First-principles data

| Formula | Space group | Theory | Result |
|---|---|---|---|
| BiGaO3 | R3c | DFT (LDA) | cell volume (hexagonal axes) 347.9 Å³; number of formula units Z 6 |
| LuGaSeS | R3m | DFT (r2SCAN) | unit cell volume (hexagonal axes, Z = 3) 292.7 Å³ |
| Y$_2$Co$_2$Ga | Immm | DFT (r2SCAN) | cell volume (10 atoms) 188.5 Å³ |
| SrSi4O9 | P-6c2 | rigid-ion Morse (force field) | cell volume V (Z = 2) 354.3 Å³ |